| Compound | Space group | Case | Theory | Remark | Result |
|---|---|---|---|---|---|
| MgAgAs-type NiErSb | - | - | r2SCAN | - | ρ 9.38 g/cc |
| CoMgLa2 | #12 | - | r2SCAN | - | computed band gap 0.00 eV |
| LaCaNa2F8 | #47 | - | r2SCAN | - | cell volume per atom 14.1 Å3/atom |
| BiYBa | #139 | - | r2SCAN+rVV10 | - | computed band gap 0.00 eV |
| ordered In0.5Ga0.5Te | #156 | +2.4% biaxial strain in the (0001) plane | rVV10 | - | cell volume per atom 35.3 Å3/atom |
| NbPd2Pt9 | P4/mmm | - | r2SCAN | - | 4d-projected local density of states at the Fermi level per eV per niobium atom 0.47; 4d-projected local density of states at the Fermi level per eV per palladium atom 1.15; 5d-projected local density of states at the Fermi level per eV per platinum atom 1.10 |
| Mn3TiS6 | R3 | at 300 K | r2SCAN | - | third-order anharmonic force in classically sampled thermal configurations as a percent of the harmonic force 21; percentage contribution of four-phonon processes to the scattering of heat-carrying phonons 5; tunnelling contribution as a percentage of thermal conductivity 13 |
| BeMgTe2 | #122 | point defect I(Te) | the study of a defect in HSE06 (with r2SCAN+rVV10's lattice and size correction) | - | donor level below the CBM (HSE06) 0.22 eV; defect acceptor ionization energy E_A − E_V calculated with HSE06 2.65 eV; HSE06 depth of the defect's deepest level from the nearer band edge 0.22 eV |
| C14 Laves phase Ni3Mo2Si | - | - | r2SCAN | - | formation energy per atom -0.35 eV per atom |
| ZnCu2SiTeSe3 | #8 | - | r2SCAN | - | m_e*[010] 0.13 m_0; m_e* (9° from [001]) 0.15 m_0; electron effective mass at 9° from the normal to the bc plane 0.16 m_0 |
| CoCa4O6 | #167 | - | r2SCAN+U | - | F_vib including zero-point energy at 50 K 61 meV per atom; F_vib including zero-point energy at 100 K 60 meV per atom; F_vib including zero-point energy at 200 K 52 meV per atom; F_vib including zero-point energy at 298 K 37 meV per atom; F_vib including zero-point energy at 600 K -48 meV per atom; F_vib including zero-point energy at 1000 K -217 meV per atom |
| Cs2TaOBrF4 | I4mm | - | WC | - | formation energy per atom -3.06 eV per atom |
| PaS2O8I | #164 | - | r2SCAN | - | electron band mass 4.90 m_0 |
| BiSr | #194 | - | r2SCAN+rVV10 | metallic, and in good metals electrons carry most of the heat | ratio of bulk to shear moduli (K/G) 1.86; longitudinal speed of sound 3.02 km s⁻¹; transverse sound velocity 1.69 km s⁻¹; Debye sound velocity v_D 1.88 km s⁻¹; characteristic Debye temperature Θ 165 K; minimal lattice thermal conductivity (k_min) 0.31 W/m-K |
| Bi2In8Au | #12 | (100) surface plane, 8.5 Å film | PBEsol | - | E_surf 0.39 J/m2 |
| Sn4Cu2Ca3 | #12 | - | r2SCAN | - | imaginary part of the interband dielectric function at 3 eV 17; imaginary part of the interband dielectric function at 5 eV 6.4 |
| PtRh3La2P4 | #115 | - | r2SCAN | - | single-crystal elastic constant C11 244 GPa; single-crystal elastic constant C12 102 GPa; single-crystal elastic constant C13 123 GPa; single-crystal elastic constant C33 241 GPa; single-crystal elastic constant C44 85.7 GPa; single-crystal elastic constant C66 37.8 GPa |
| Fe3Pd2Ni | C2/m | at 9 GPa | HSE12s | - | total magnetic moment per atom 1.89 μB per atom |
| ZnPdCa | #62 | - | r2SCAN | - | spectral reflectance R(λ) at 450 nm 54 %; spectral reflectance R(λ) at 550 nm 69 %; spectral reflectance R(λ) at 633 nm 65 %; spectral reflectance R(λ) at 650 nm 64 % |
| LaMgAuZn | F-43m | - | r2SCAN | - | unscreened Drude ħω_p 4.12 eV; ħω of the lowest plasmon 3.78 eV; energy width of the transparent range above the plasmon 0.00 eV; localized surface plasmon resonance quality factor −ε_1/ε_2 at 633 nm 1.1; α_s (opaque sample) 36 %; luminous transmittance T_lum for a 10 nm thin film 40 % |
| Sc8Ge3PSe4 | #166 | - | r2SCAN | - | 3p orbital population per P atom (occupied states) 4.1; DOS-weighted average of E − E_F over occupied P 3p states -3.25 eV; 4p orbital population per Se atom (occupied states) 4.8; DOS-weighted average of E − E_F over occupied Se 4p states -4.45 eV |
| Mo3Mg2O8 | #186 | - | GW (G0W0 from r2SCAN) | - | Z factor at the valence band edge 0.72; spectral weight of the quasiparticle peak at the CBM 0.71 |
| tetragonal TlInTe2 | I4/mcm | - | GLLB-SC | - | computed difference between the direct and fundamental band gaps (GLLB-SC) 0.29 eV |
| phosphorene/MoSi2N4 bilayer | - | - | r2SCAN+rVV10 with HSE06 band edges | - | conduction-band edge of phosphorene above that of MoSi2N4 -0.232 eV |